Q: What does PBEsol+DMFT give for ordered Hf$_{0.5}$Ti$_{0.5}$TaN (space group Pm, No. 6)?
A: The electronic heat capacity coefficient γ is 2.283 mJ/(mol K²).

Q: What does r2SCAN+rVV10 give for Sc$_2$Te$_3$ (space group Immm, No. 71)?
A: The isochoric heat capacity (50 K) is 52.0 J/(mol K), the isochoric heat capacity (100 K) is 92.0 J/(mol K), the isochoric heat capacity (200 K) is 114.5 J/(mol K), the isochoric heat capacity (298 K) is 120.0 J/(mol K), the isochoric heat capacity (600 K) is 123.5 J/(mol K) and the isochoric heat capacity (1000 K) is 124.5 J/(mol K).

Task: estimate the r2SCAN+rVV10, harmonic, at constant volume result for ZrSnTe4 (space group P2/m).
Answer: harmonic heat capacity at 298 K by r2SCAN 146.4 J/(mol K)

Q: What does PBEsol+DMFT give for Ni2Co3Ge (space group P-3m1)?
A: The electronic heat capacity coefficient γ is 61.32 mJ/(mol K²).

Q: What does r2SCAN give for Ba$_{13}$In$_2$ (space group P-1, No. 2)?
A: The energy above hull is 27 meV/atom, the cohesive energy is 2.25 eV/atom, the states at Fermi level is 0.78 per eV per atom, the unenhanced Sommerfeld coefficient is 27.6 mJ/(mol K²) and the density is 3.85 g/cm³.

Task: estimate the r2SCAN result for Ba$_2$Pd$_2$Si (space group Fdd2, No. 43).
Answer: energy above hull 38 meV/atom, cohesive energy 4.07 eV/atom, states at Fermi level 0.10 per eV per atom, unenhanced Sommerfeld coefficient 1.20 mJ/(mol K²) and density 6.61 g/cm³

Task: estimate the r2SCAN result for Sm$_2$SnS$_5$ (space group Pbam, No. 55).
Answer: vibrational entropy (50 K) 24.0 J/(mol K), vibrational entropy (100 K) 78.4 J/(mol K), vibrational entropy (200 K) 177.6 J/(mol K), vibrational entropy (298 K) 248.0 J/(mol K), vibrational entropy (600 K) 381.6 J/(mol K) and vibrational entropy (1000 K) 481.6 J/(mol K)

Q: What does harmonic phonons (r2SCAN+rVV10, with PBEsol+U's Born charges) give for AgCrP$_2$S$_6$ (space group P312, No. 149)?
A: The ratio of the lowest phonon gap's upper edge to its lower (1 if there is no gap) by r2SCAN is 1.09, the zero-point energy by r2SCAN is 48.4 meV per atom, the vibrational entropy at 298 K by r2SCAN is 275 J/(mol K) and the harmonic heat capacity at 298 K by r2SCAN is 212 J/(mol K).

Task: estimate the PBEsol+DMFT result for RhAg$_4$ (space group I4/m, No. 87).
Answer: electronic heat capacity coefficient γ 6.415 mJ/(mol K²)

Q: What does PBEsol+DMFT give for ordered Sc$_2$TiMg$_{0.5}$Zn$_{0.5}$N (space group I4/mmm, No. 139)?
A: The electronic heat capacity coefficient γ is 6.965 mJ/(mol K²).

Q: What does r2SCAN give for Na4IrO4 (space group I4/m)?
A: The isochoric heat capacity (50 K) is 31.5 J/(mol K), the isochoric heat capacity (100 K) is 90.0 J/(mol K), the isochoric heat capacity (200 K) is 157.5 J/(mol K), the isochoric heat capacity (298 K) is 186.3 J/(mol K), the isochoric heat capacity (600 K) is 213.3 J/(mol K) and the isochoric heat capacity (1000 K) is 220.5 J/(mol K).

Q: What does r2SCAN give for Ca$_2$Pd$_3$Sb$_4$ (space group I4/mmm, No. 139)?
A: The energy above hull is 20 meV/atom, the cohesive energy is 3.73 eV/atom, the states at Fermi level is 0.41 per eV per atom, the unenhanced Sommerfeld coefficient is 8.64 mJ/(mol K²), the density is 6.96 g/cm³ and the formation energy with spin-orbit coupling is -0.766 eV/atom.

Task: estimate the r2SCAN result for Na$_2$CeS$_3$ (space group C2/m, No. 12).
Answer: vibrational entropy (50 K) 17.4 J/(mol K), vibrational entropy (100 K) 63.0 J/(mol K), vibrational entropy (200 K) 142.2 J/(mol K), vibrational entropy (298 K) 196.8 J/(mol K), vibrational entropy (600 K) 297.6 J/(mol K) and vibrational entropy (1000 K) 373.8 J/(mol K)

Q: What does r2SCAN+U give for orthorhombic Mn$_3$V$_2$O$_8$?
A: The isochoric heat capacity (50 K) is 34 J/(mol K), the isochoric heat capacity (100 K) is 105 J/(mol K), the isochoric heat capacity (200 K) is 200 J/(mol K), the isochoric heat capacity (298 K) is 247 J/(mol K), the isochoric heat capacity (600 K) is 299 J/(mol K) and the isochoric heat capacity (1000 K) is 315 J/(mol K).

Task: estimate the r2SCAN+rVV10 result for Nb-La-O glass (cation ratio Nb:La = 53:47) (remark: a learned potential made the glass).
Answer: vibrational entropy at 300 K 2.66 k_B per atom and zero-point energy 63.9 meV/atom

Q: What does r2SCAN+rVV10 give for Ga/Hf-doped In$_2$O$_3$ glass (13 cation % Ga and 9 cation % Hf) (remark: a learned potential made the glass)?
A: The vibrational entropy at 300 K is 2.63 k_B per atom and the zero-point energy is 61.8 meV/atom.